At the r2SCAN+rVV10 level, double-layer Li2WSe4 shows a normal interface stiffness (Knn) of 30.2 GPa/nm, an interfacial shear stiffness of 20.2 GPa/nm and a vdW gap between facing atomic planes of 2.35 Å.